Calculated properties

PET-OMAD-S (machine-learned potential) run on Na3Ag3As2 [R-3m] finished: unit-cell volume (hexagonal axes, 24 atoms) = 542.8 Å³
r²SCAN run on ScOF [F-43m] finished: unit-cell volume = 129.4 Å³, number of formula units Z = 4
r²SCAN run on monoclinic AlNbO4 [C2/m] finished: unit-cell volume (Z = 4) = 282.2 Å³, volume per atom = 11.76 Å³
r²SCAN run on In3V2NiSe6 [P-62m] finished: unit-cell volume (Z = 1) = 270.9 Å³
r2SCAN+rVV10 run on CuPt3O6 [Cmmm] finished: unit-cell volume (20 atoms) = 221.4 Å³
r²SCAN run on Li8SiO6 [P63cm] finished: unit-cell volume = 265.8 Å³, number of formula units Z = 2
PET-OMAD-S (machine-learned potential) run on B2 LaMg finished: unit-cell volume = 60.08 Å³, number of atoms in the cell = 2
r2SCAN+U run on Ca3Mn4Sc2O11 [C2/m] finished: unit-cell volume (Z = 2) = 460.4 Å³
r2SCAN+rVV10 run on La2Zn5Al [Cmcm] finished: unit-cell volume (32 atoms) = 662.1 Å³, volume per atom = 20.69 Å³
r²SCAN run on CsCl-type LaCd [Pm-3m] finished: unit-cell volume = 60.70 Å³, number of atoms in the cell = 2
r²SCAN run on ScZrC2 [R-3m] finished: unit-cell volume (hexagonal axes, 12 atoms) = 155.5 Å³, volume per atom = 12.96 Å³
r2SCAN+U run on Cs4Li2Cu5AlF24 [P2/m] finished: unit-cell volume (36 atoms) = 513.4 Å³
r²SCAN run on Sn3Si2GeN8 [Cm] finished: unit-cell volume = 307.5 Å³, number of formula units Z = 2, volume per atom = 10.98 Å³
PET-OMat-S (machine-learned potential) run on Ti2FePt9 [P4/mmm] (remark: not the ground state) finished: unit-cell volume = 182.4 Å³, number of atoms in the cell = 12, volume per atom = 15.20 Å³
MACE-MPA-0 (machine-learned potential) run on monoclinic WP2 finished: unit-cell volume (Z = 4) = 178.7 Å³
r²SCAN run on Mo5Ge3 [I4/mcm] finished: unit-cell volume = 481.0 Å³, number of atoms in the cell = 32
GGA-PBEsol run on BiAs [R3m] finished: unit-cell volume (hexagonal axes) = 162.9 Å³, number of formula units Z = 3
SOGGA run on CoIrAl [F-43m] finished: unit-cell volume (Z = 4) = 184.1 Å³
HSE run on Y2Te5O13 [P-1] finished: unit-cell volume = 636.4 Å³, number of atoms in the cell = 40
rev-vdW-DF2 run on Sn4Si3C [Pm] finished: unit-cell volume (Z = 1) = 184.4 Å³
SevenNet-l3i5 (machine-learned potential) run on CPb9 [I-4] (remark: doubtful: it relaxed to a cell whose proportions differ from the given one's by over 8%) finished: unit-cell volume = 666.3 Å³, number of formula units Z = 2
DFT-LDA run on Hg2Ga2Se3Te [R3m] finished: unit-cell volume (hexagonal axes) = 660.3 Å³, number of atoms in the cell = 24
HSE run on Ti5Sn [Cmmm] finished: unit-cell volume (Z = 2) = 212.5 Å³
r2SCAN+rVV10 run on K4AgCl6 [P4/mnc] finished: unit-cell volume = 582.8 Å³, number of atoms in the cell = 22, volume per atom = 26.49 Å³